Simulation summary

When electrons as charge carriers in yttrium scandate (YScO3) (space group P63/mmc, #194) is calculated with r2SCAN with spin–orbit coupling, the Seebeck coefficient at 600 K (doping 1e+18 per cm³) is -694 μV/K, the Seebeck coefficient at 600 K (doping 1e+19 per cm³) is -496 μV/K, the Seebeck coefficient at 600 K (doping 1e+20 per cm³) is -297 μV/K and the Seebeck coefficient at 600 K (doping 1e+21 per cm³) is -106 μV/K. When electrons as charge carriers in KHoS2 (space group R-3m, #166) is calculated with HSE06 hybrid DFT, the Seebeck coefficient at 600 K (doping 1e+18 per cm³) is -622 μV/K, the Seebeck coefficient at 600 K (doping 1e+19 per cm³) is -424 μV/K, the Seebeck coefficient at 600 K (doping 1e+20 per cm³) is -232 μV/K and the Seebeck coefficient at 600 K (doping 1e+21 per cm³) is -81 μV/K.